Calculated properties

We ran r²SCAN+rVV10 on AgScTe2 [P-3m1] and found that its unit cell volume (Z = 1) is 104.0 Å³ and its volume per atom is 26.00 Å³.
We ran BLYP on ordered In2Se0.5S0.5 [C2/m] and found that its volume of the conventional unit cell is 808.5 Å³ and its number of atoms in the cell is 24.
We ran r²SCAN+D3(BJ) on Sn2SSe3 [Cm] and found that its volume of the conventional unit cell is 612.1 Å³ and its number of formula units Z is 4.
When C2HfN2TaZr2 [C2/m] is calculated with r²SCAN, the conventional cell volume is 383.2 Å³ and the number of formula units Z is 4.
When HgMg3Se3Te [Ima2] is calculated with r²SCAN, the unit-cell volume is 917.7 Å³ and the number of formula units Z is 4.
When MnMoTa2 [Fm-3m] is calculated with LDA, the unit cell volume is 236.8 Å³ and the number of atoms in the cell is 16.
We ran r²SCAN on ClNa3O4W [P4/nmm] and found that its cell volume V is 294.1 Å³ and its number of atoms in the cell is 18.
When C2In2TaTi3 [P3m1] is calculated with HSE06, the unit-cell volume is 119.3 Å³ and the number of atoms in the cell is 8.
We ran GGA-PBEsol on Ge2IrLa [Immm] and found that its cell volume V is 640.0 Å³ and its number of formula units Z is 8.
When Al12Cu3Pt [Im-3m] is calculated with GGA-PBE, the volume of the unit cell is 485.0 Å³, the number of formula units Z is 2 and the volume per atom is 15.16 Å³.
We ran r²SCAN on Mn2Sc3Si3 [Cmcm] and found that its volume of the conventional unit cell (32 atoms) is 541.4 Å³ and its volume per atom is 16.92 Å³.
We ran r²SCAN+U+rVV10 on Sr4FeO5 [Pmmm] and found that its volume of the unit cell (20 atoms) is 316.0 Å³ and its volume per atom is 15.80 Å³.
We ran GGA-PBEsol on Co2Fe3V3 [P-4m2] and found that its unit cell volume is 90.89 Å³ and its number of atoms in the cell is 8.
When ScCo3SiC [P6/mmm] is calculated with r²SCAN, the unit cell volume (Z = 2) is 132.4 Å³ and the volume per atom is 11.03 Å³.
We ran GGA-PBEsol on FeSiV [F-43m] and found that its cell volume V is 158.0 Å³ and its number of formula units Z is 4.
We ran r²SCAN on GaNi6Si [Fm-3m] and found that its unit-cell volume is 343.0 Å³, its number of formula units Z is 4 and its volume per atom is 10.72 Å³.
We ran MACE-MPA-0 (machine-learned potential) on AgCY2 [R-3m] and found that its unit cell volume (hexagonal axes, Z = 3) is 258.4 Å³ and its volume per atom is 21.54 Å³.
We ran GGA-PBE on AgAl [Cmmm] and found that its volume of the unit cell (Z = 2) is 69.25 Å³ and its volume per atom is 17.31 Å³.
When HgO3Te [P-1] is calculated with r²SCAN, the unit-cell volume is 318.0 Å³ and the number of atoms in the cell is 20.
When AgGa(CO3)2 [R-3] is calculated with r²SCAN+rVV10, the unit-cell volume (hexagonal axes, Z = 3) is 314.1 Å³.
When Ag4Se5Sn3 [R3m] is calculated with GGA-PBE, the unit cell volume (hexagonal axes, 36 atoms) is 910.8 Å³.
We ran PET-MAD-S 1.6+D3(BJ) (machine-learned potential) on γ-Ge3N4 and found that its unit cell volume (Z = 8) is 547.4 Å³.
We ran r²SCAN+D4 on AlClO [Pmmn] and found that its unit cell volume (Z = 2) is 89.04 Å³.
When CdH2IN [Pmma] is calculated with optB86b-vdW, the unit cell volume (10 atoms) is 185.1 Å³.